Computed values

Ti$_2$WMoC$_4$ [C2/m, No. 12] / DFT-PBEsol / N(E) within ~0.2 eV of E$_F$ 0.326 states/eV per atom
HgNi [Pm-3m, No. 221] / vdW-DF2 / N(E) within ~0.2 eV of E$_F$ 0.732 states/eV per atom / ⟨v$_F$⟩ 4.750 10⁵ m/s
MgSc$_2$Sn$_2$ [P4/mbm, No. 127], fixed MgSc$_2$Ge$_2$ cell / DFT-r2SCAN / N(E) within ~0.2 eV of E$_F$ 0.349 states/eV per atom
HfZrN [P3m1, No. 156], (11-20) surface plane, 8.1 Å thick film / DFT-r2SCAN / N(E) within ~0.2 eV of E$_F$ 0.633 states/eV per atom
V$_3$Cr$_2$ [R-3m, No. 166] / DFT-PBEsol / N(E) within ~0.2 eV of E$_F$ 0.952 states/eV per atom
Mg$_3$Pd$_4$Ga$_2$ [P-3m1, No. 164], biaxially strained by -2.4% in the (0001) plane / DFT (LDA) / N(E) within ~0.2 eV of E$_F$ 0.373 states/eV per atom
LaTi2Zn [P4mm] / DFT-PBEsol / N(E) within ~0.2 eV of E$_F$ 1.149 states/eV per atom / ⟨v$_F$⟩ 2.894 10⁵ m/s / Voigt–Reuss–Hill shear modulus 37.82 GPa / Hill-averaged Young's modulus 97.31 GPa / elastic tensor component C$_{11}$ 122.3 GPa / elastic tensor component C$_{12}$ 30.41 GPa
V2AlC [R3m], (11-20) surface, 7.2 Å film / DFT-PBEsol / N(E) within ~0.2 eV of E$_F$ 0.753 states/eV per atom
SnCGeSi$_5$ [Pmm2, No. 25] / DFT-r2SCAN / N(E) within ~0.2 eV of E$_F$ 0.059 states/eV per atom
Ni2Cu2Ge [P-3m1], on the lattice of Ni2Zn2Ge / DFT-HSE06 / N(E) within ~0.2 eV of E$_F$ 0.434 states/eV per atom
TaVSn$_2$ [I4mm, No. 107], at 1 GPa / MS-B86bl / N(E) within ~0.2 eV of E$_F$ 0.851 states/eV per atom / ⟨v$_F$⟩ 3.071 10⁵ m/s